Calculations on Mg₈RuIr₂ (space group Immm, no. 71) with r²SCAN yield an elastic shear modulus of 39.0 GPa, a Young's modulus of 102 GPa, a Poisson's ratio σ of 0.30, a mass density of 5.89 g/cc, a bulk modulus of 85.5 GPa and a universal anisotropy factor AU of 0.42.

Calculations on PbHgSSe (space group Cm, no. 8) with HSE yield a calculated minimum direct band gap of 1.513 eV.

Calculations on CaVO2 (space group R-3m) (at 300 K) with r2SCAN+U yield a κL along a of 33 W m-1 K-1, a LTC along the b-axis of 33 W m-1 K-1 and a κph ∥ c of 27 W m-1 K-1.

Calculations on ScCrTaO6 (space group P42nm) with r2SCAN+U yield a number of electrons in occupied 3d states per Sc atom of 1.1, a scandium 3d band centre (filled states only, valence band top at zero) of -3.34 eV, a number of electrons in occupied 3d states per Cr atom of 3.9, a chromium 3d band centre (filled states only, valence band top at zero) of -3.08 eV, a number of electrons in occupied 5d states per Ta atom of 2.3 and a tantalum 5d band centre (filled states only, valence band top at zero) of -4.25 eV.

Calculations on Y2ScAlS6 (space group R3) with HSE yield a calculated minimum direct energy gap of 3.18 eV and a calculated E_gap with SO coupling of 2.86 eV.

Calculations on the (190) Mg₄In₅ surface (space group Cmmm, no. 65) with r2SCAN+rVV10 yield a surface energy γ of 0.6 J/m2.

With r²SCAN, we obtain for Sc3RhSi3 (space group C2/m) a formation energy per atom of -1.0 eV atom⁻¹.

With r²SCAN, we obtain for ZnHfO₃ (space group Amm2, no. 38) an average volume per atom of 17 Å³/atom.

With r²SCAN, we obtain for Ca2RuZnN (space group P4/mmm) an average volume per atom of 19 Å³/atom.

Calculations on Sn3AsSCl (space group P21/m) with r2SCAN+rVV10 yield a R(450 nm) of 50 %, a R(550 nm) of 51 %, a R(633 nm) of 50 % and a R(650 nm) of 50 %.

With r²SCAN, we obtain for PrAlSi₂ (space group P3̄m1, no. 164) a ρλ product along the least favorable axis of 94.1 ×10⁻¹⁶ Ω m².

With r2SCAN+U+rVV10, we obtain for MgMnIn₂Br₆ (space group P1̄, no. 2) an average Bader charge of Mg of 1.72 e, an average Bader charge of Mn of 1.38 e, an average Bader charge of In of 0.77 e and an average Bader charge of Br of -0.77 e.